Computed values

PBEsol+DMFT gives TaNb₂B₆ (tantalum niobium boride) in R3̄m an electronic specific-heat coefficient γ of 7.767 mJ/(mol K²).
PBEsol+DMFT gives TiMo2Ir in F-43m an electronic specific-heat coefficient γ of 7.532 mJ/(mol K²).
PBEsol+DMFT gives intermetallic CrFe₃Co₈ in Cm an electronic specific-heat coefficient γ of 102.83 mJ/(mol K²).
PBEsol+DMFT gives 1T-niobium diselenide (NbSe2) in P3̄m1 an electronic specific-heat coefficient γ of 4.770 mJ/(mol K²). In the lab, NbSe2 (P63/mmc) shows a Sommerfeld coefficient of 20.49 mJ/(mol K²).